Simulation summary

DFT-PBE gives Ta3CoB6 (Pmmn, no. 59) a conventional cell volume (20 atoms) of 188.0 Å³.

DFT-r2SCAN gives Mg2Zn15Ga2 (R-3m, no. 166) a conventional cell volume (hexagonal axes, 57 atoms) of 884.6 Å³.

HISS predicts that Li3SbSe2Te2 (Cmm2, no. 35) has a conventional cell volume of 571.1 Å³ and a number of atoms in the cell of 16.

DFT-PBEsol predicts that Nb2TiAu2 (I4/mmm, no. 139) has a conventional cell volume of 169.7 Å³ and a number of formula units Z of 2.

MACE-MPA-0 (machine-learned potential) gives pyrite-type PtAs2 a conventional cell volume of 220.6 Å³ and a number of formula units Z of 4.

PBE+U gives TlFeSiO4 (P2_13, no. 198) a conventional cell volume of 509.0 Å³ and a number of atoms in the cell of 28.

DFT-r2SCAN gives BaPbOsO6 (C2) a conventional cell volume (18 atoms) of 305.4 Å³ and a volume per atom of 16.97 Å³.

DFT (LDA) predicts that CsRbCa2Sb2 (P4mm, no. 99) has a conventional cell volume of 232.4 Å³ and a number of formula units Z of 1.

DFT-PBE gives K4WZnP4 (I222, no. 23) a conventional cell volume of 569.4 Å³, a number of atoms in the cell of 20 and a volume per atom of 28.47 Å³.

DFT-PBEsol gives Au2Cu2TiS4 (I-42m, no. 121) a conventional cell volume of 337.1 Å³ and a number of formula units Z of 2.

vdW-DF2 gives half-Heusler ZrNiSn (F-43m) a conventional cell volume (12 atoms) of 249.0 Å³ and a volume per atom of 20.75 Å³.

r2SCAN+rVV10 gives Sr4Bi6O13 (Amm2, no. 38) a conventional cell volume (Z = 2) of 802.2 Å³ and a volume per atom of 17.44 Å³.

MACE-MPA-0 (machine-learned potential) predicts that CsCl-type RbCl has a conventional cell volume of 63.39 Å³ and a number of atoms in the cell of 2.

DFT-PBEsol predicts that ordered Cd0.75Hg0.25Te (R3m, no. 160) has a conventional cell volume (hexagonal axes) of 821.8 Å³ and a number of atoms in the cell of 24.

r2SCAN+rVV10 gives TaMoTe4 (Pmn2_1, no. 31) a conventional cell volume (Z = 2) of 312.6 Å³.

DFT-r2SCAN gives Ca2CdN2 (I4/mmm, no. 139) a conventional cell volume (Z = 2) of 171.3 Å³.